1. K2Ag2GeSe4 (Fddd): r2SCAN+rVV10 unit-cell volume (72 atoms) 1956 Å³
2. Mg3CrSe4 (Pm-3m): DFT-r2SCAN unit-cell volume 160.6 Å³, number of formula units Z 1
3. ordered Al0.25In0.5Ga0.25P (P-42m): PBE+D3 unit-cell volume (8 atoms) 187.5 Å³
4. Y3Ag4MnS8 (C2/m): DFT-r2SCAN unit-cell volume (Z = 2) 670.1 Å³, volume per atom 20.94 Å³